With DFT-r2SCAN, we obtain for Li3CuS8 [R-3] a ΔR between polarizations at 633 nm of 4 points, a mean imaginary relative permittivity ε″ due to interband transitions in the 800–2500 nm range of 8.8, a spectrally averaged (700–1350 nm) volume-normalised absorption of a small nanosphere in water of 34.4 μm² per μm³ and a spectrally averaged (400–700 nm) volume-normalised absorption of a small nanosphere in water of 10.6 μm² per μm³.
With DFT-HSE06, we obtain for Zn4SSeTe2 [I-4] a volume of 25.0 Å3/atom.